Crystal	Space group	Case	Functional	Remark	Result
Cs3NaZn2Sn2	Pm	-	r²SCAN shifted to the HSE06 gap	-	long-wavelength refractive index 3.19; ε_inf 10.2; real refractive index (589 nm) 3.13; birefringence in the long-wavelength limit 0.721; 589 nm birefringence 0.801; energy at which direct absorption first reaches 1 per micrometre 0.76 eV
Cl₆InLiTh	P-31c, No. 163	-	r²SCAN+rVV10	-	In quadrupolar coupling constant CQ (absolute value) 9.30 MHz; highest NQR transition frequency for In 1.55 MHz; Vzz(Th) 3.89 ×10²¹ V/m²; quadrupole asymmetry parameter for thorium 0.00; Th quadrupolar coupling constant CQ (absolute value) 293 MHz; highest NQR transition frequency for Th 87.8 MHz
double perovskite CoLa₂O₆Ti	-	at 600 K	r²SCAN+U	-	grain-interior phonon thermal conductivity parallel to a at 100 nm grain size 1.9 W m⁻¹ K⁻¹; b-axis κph within one 100 nm crystallite 1.7 W m⁻¹ K⁻¹; c-axis κph within one 100 nm crystallite 1.9 W m⁻¹ K⁻¹
MoSi2-type AlAu₂	I4/mmm, No. 139	Ni_{Al}, 1 in 9	hybrid DFT (HSE06)	-	substitution energy 1.09 eV
hexagonal La2O3	P-3m1	N on O's site next to a vacancy of O	PBE0	the host may rearrange around N_O(+2); a level of N_O–v_O may be missing	E_bind (positive if bound) for N_{O} (q = +2) + v_{O} (q = +2) ⇌ (N_{O}-v_{O}) (q = +4) -0.33 eV
NiAs-type BaO	-	+1% biaxial strain in the (10-10) plane	DFT (PBEsol)	-	atomic volume 20.1 Å3/atom
K₃ScSe₆Tm₂	C2/m, No. 12	-	r²SCAN+rVV10	-	electron density-of-states effective mass 1.6 mₑ; conduction band effective density of states Nc at 300 K 4.9e+19 cm^-3; energy separation between the two lowest conduction bands 0.26 eV; effective mass (holes) 0.66 mₑ; density of states effective mass of holes 1.3 mₑ; 300 K effective density of valence-band states NV 3.7e+19 cm^-3
BEuO₄Sr	Pnma, No. 62	-	DFT (r2SCAN)	-	heat of formation -3.09 eV per atom
F	P6₃/m, No. 176	at 1 GPa	rVV10	-	lowest q = 0 optical phonon frequency ν_opt (minus sign if imaginary) -72.46 cm⁻¹
SrPdGa3	Cmcm	-	DFT (r2SCAN)	-	first-neighbor distance r(Pd–Ga) 2.52 angstrom; first-neighbor distance r(Sr–Ga) 3.19 angstrom
C₂₆H₃₀Cu₂N₄O₁₀	P-1, No. 2	-	r²SCAN+rVV10	-	elastic stiffness C45 -2.6 GPa; elastic stiffness C46 -3.8 GPa; elastic stiffness C56 6.3 GPa
IrMoNbTi	F-43m, No. 216	-	SCAN	-	heat of formation -0.65 eV per atom
Fe₂InTi₃	P4/mmm, No. 123	-	DFT (r2SCAN)	-	first-neighbor distance r(Ti–Fe) 2.56 angstrom; first-neighbor distance r(Ti–In) 2.97 angstrom
orthorhombic SiSe2	Ibam	electrons	HSE06 + spin-orbit coupling	-	thermoelectric power (TEP) at 300 K with doping of 1e+18 per cubic centimetre -452 uV/K; thermoelectric power (TEP) at 300 K with doping of 1e+19 per cubic centimetre -258 uV/K; thermoelectric power (TEP) at 300 K with doping of 1e+20 per cubic centimetre -96 uV/K; thermoelectric power (TEP) at 300 K with doping of 1e+21 per cubic centimetre -28 uV/K
AsSbSe₃	Pnma, No. 62	Se_{Sb}	DD-RSH-CAM	further charges may be stable	trap level Et − Ev (+1/−1) 0.40 eV; trap depth Ec − Et (+1/−1) 0.44 eV
AlGaOs	Fdd2, No. 43	-	Meep, on r²SCAN with the gap of HSE06	-	wire-grid polarisation extinction ratio for 365 nm light 33.3 dB; wire-grid polarizer transmittance at 365 nm 61 %
SbTeBr	P3m1	-	r²SCAN+rVV10	-	heat of formation -0.39 eV per atom
orthorhombic perovskite CaO₃V(100) slab	-	5.3 Å film	hybrid DFT (HSE06)	doubtful	electron work function 2.65 eV
SnV2O6	P-31m	(0001) surface, ending in half a plane of Sn over 3 O	DFT (r2SCAN)	-	Δz of surface Sn (positive away from the slab center) -0.08 angstrom
Sc₂SmTe₆Tl₃	C2/m, No. 12	-	r²SCAN+rVV10	-	first-neighbor distance r(Sc–Te) 2.95 angstrom; first-neighbor distance r(Sm–Te) 3.10 angstrom; first-neighbor distance r(Tl–Te) 3.35 angstrom
C₉H₁₉AlN₂	Pmmn, No. 59	-	r²SCAN+rVV10	-	theoretical minimum direct band gap 2.52 eV
AlGaS₃	Cmc2₁, No. 36	-	r²SCAN and r²SCAN+rVV10	-	ε_inf 5.57; ε_ion 3.94; refractive index (RI) 2.36; birefringence Δn 0.355; normal-incidence reflectivity from ε∞ 0.164; electronic polarizability αe 14.1 Å³ per formula unit
CuCrZrSe4	Imma	-	PBEsol+DMFT at 600 K with a fixed double counting	-	magnetic-ion share of the DMFT DOS at the gap edge where that share is smaller (0 if gapless or if a wide band sets the gap) 0.00 %
Er2Al3Si2	C2/m	-	DFT (r2SCAN)	-	ε2 at 3 eV excluding the intraband (Drude) term 21; ε2 at 5 eV excluding the intraband (Drude) term 8.9